Calculated properties

According to r2SCAN, WFeRhPt (space group I-4m2) has a reflectance at a wavelength of 450 nm of 58 %, a reflectance at a wavelength of 550 nm of 58 %, a reflectance at a wavelength of 633 nm of 58 % and a reflectance at a wavelength of 650 nm of 58 %. At the r2SCAN level, Mo2N (space group R-3m) shows a reflectance at a wavelength of 450 nm of 53 %, a reflectance at a wavelength of 550 nm of 48 %, a reflectance at a wavelength of 633 nm of 54 % and a reflectance at a wavelength of 650 nm of 56 %.